Computed values

Calculations on Na₃OsCl₈ [No. 21] with r²SCAN+rVV10 shifted to the HSE06 gap yield a computed absorption onset relative to the band gap of 0.00 eV, a direct-transition absorption onset at α = 10 × 10⁴ cm⁻¹ of 1.47 eV, a direct-transition absorption coefficient α(589 nm) of 5.9 per μm and a photovoltaic efficiency limit of a 0.5 μm film from direct optical transitions of 23.8 %.
Calculations on Nb3SI3Br4 [P3m1] with r²SCAN+rVV10 yield an energy spacing of the two uppermost valence bands of 0.00 eV.
With r²SCAN+rVV10, we obtain for a TiRe (110)/TiN (100) junction, coincidence cell 2 a separation work of 3.01 J/m^2, a minimum atom–atom distance between film and substrate of 2.05 Å and a work function difference (TiRe minus TiN) of 2.01 eV.
With r2SCAN, we obtain for NaBa₃Eu₃Si₆O₂₀ [No. 40] a stiffness coefficient c11 of 176 GPa, a stiffness coefficient c12 of 69.4 GPa, a stiffness coefficient c13 of 53.2 GPa, a stiffness coefficient c22 of 145 GPa, a stiffness coefficient c23 of 56.5 GPa and a stiffness coefficient c33 of 145 GPa.
Calculations on Zr₂MoCd [No. 225] with r2SCAN yield a heat of formation of -0.02 eV per atom.
With r2SCAN, we obtain for FeCuAl₂ [No. 123] (remark: The state that began with all its spins parallel has moments of quite other sizes, and lies 88 meV per spin above this order in r2SCAN, which is far less than in the model. So its spins don't follow the model, and none of these values can be relied on) an average spin moment per Fe atom including induced moments of 1 μ_B.
With r²SCAN+rVV10, we obtain for Cs₂AgU₃S₈ [No. 8] a DOS(E_F) of 0.11 per eV per atom.
Calculations on K4PtO4 [C2/m] with r2SCAN yield a distance to the convex hull of 0.0 meV per atom, an energy of cohesion of 3.55 eV per atom, a mass density of 4.10 g/cm^3 and a heat of formation with spin-orbit effects included of -1.288 eV per atom.
Calculations on Ga₆Cr₄Se₁₅ [No. 8] with r2SCAN yield a first-neighbor distance r(Ga–Se) of 2.32 Å and a first-neighbor distance r(Cr–Se) of 2.48 Å.
Calculations on a Ni₃S₂ (101̄1)/Ca₂PI (101̄4) junction with r²SCAN+rVV10 (remark: this method failed a lab check: work of separation) yield a separation work of 0.923 J/m^2.
With PBEsol, we obtain for ZnPt [No. 221] (remark: doubtful) an avg. Fermi velocity v_F of 5.454 10⁵ m/s.
Calculations on Tl2VBr6 [C2/m] with r²SCAN+U+rVV10 yield a magnetization of 0.044 T.
With r2SCAN, we obtain for löllingite (FeAs₂) an electron effective mass m* of 1.40 m_0.
Calculations on B5N4P [Imm2] with HSE06 yield an average volume per atom of 6.9 Å³ per atom.
With r2SCAN, we obtain for PrMg2Cu9 [P63/mmc] a Re(ε) at 633 nm of -14 and an ε_2 at 633 nm of 9.2.
Calculations on Cs₂MoS₄ [No. 62] with r²SCAN+rVV10 shifted to the HSE06 gap yield a refractive index for 589 nm light polarised parallel to the a-axis of 2.48, a refractive index for 589 nm light polarised parallel to the b-axis of 2.52 and a n_c(589 nm) of 2.52.
With r2SCAN, we obtain for Cu₃Zn₄Al [No. 12] a 400–700 nm absorption cross section per volume of a sphere in water in the small-particle limit of 9.2 μm²/μm³ and a 700–1350 nm absorption cross section per volume of a sphere in water in the small-particle limit of 4.7 μm²/μm³.
With HSE06, we obtain for ordered Cd₀.₄Zn₀.₆Te [No. 119] (+2.4% shear strain between [100] and [001]) an average nearest-neighbor distance of 2.699 Å, a shortest Zn–neighbor distance in the first coordination shell of 2.665 Å and a maximum distance from Zn to its first-shell neighbors of 2.691 Å.
Calculations on ThFe₂Co₃ [No. 65] with r2SCAN yield a maximum atomic magnetic moment μ_max of 2.75 μ_B, a magnetization of 1.18 T, an absolute spin polarisation at the Fermi level of 62 % and a magnetic energy difference ΔE = E_other − E_FM (lowest-energy other order) of 62 meV per magnetic atom.
With r2SCAN, we obtain for Sr₄AlGa₃O₁₀ [No. 42] (remark: without LO-TO splitting) a highest optical phonon frequency at Γ of 745 cm^-1.
Calculations on Al7Ni5 [Pmm2] with HSE12s yield a computed bandgap energy of 0.00 eV.
With HSE06, we obtain for a random mixed crystal of Co₀.₀₈₃Ga₁.₉₁₇O₃ [No. 12] a computed bandgap energy of 4.17 eV.
With r2SCAN, we obtain for Sr₂Ga₂SiO₇ [No. 4] a longitudinal piezoelectric e constant maximised over direction of 0.14 C m⁻², a highest longitudinal piezoelectric charge constant d of 1.6 pC/N, a highest shear-mode piezoelectric charge coefficient of 4.9 pC/N, an absolute value of the hydrostatic piezoelectric charge coefficient of 0.5 pC/N, a longitudinal g_max of 21.5 mV m/N and a largest squared thickness coupling factor of 0.2 %.
With r2SCAN, we obtain for LaRhPtAs₂ [No. 129] a La 5d partial density of states at the Fermi level per eV per La atom of 0.27, a La 4f partial density of states at the Fermi level per eV per La atom of 0.056, a Pt 5d partial density of states at the Fermi level per eV per Pt atom of 0.15, a Rh 4d partial density of states at the Fermi level per eV per Rh atom of 0.45, an As 4s partial density of states at the Fermi level per eV per As atom of 0.030 and an As 4p partial density of states at the Fermi level per eV per As atom of 0.21.